[r²SCAN] Ru2MnSb (Fm-3m): magnitude of the Ru spin magnetic moment with spin-orbit coupling = 0.17 μ_B, magnitude of the Mn spin magnetic moment with spin-orbit coupling = 3.85 μ_B
[r²SCAN] Ba5Al5Ge (P-6m2): cell volume per atom = 32 Å^3/atom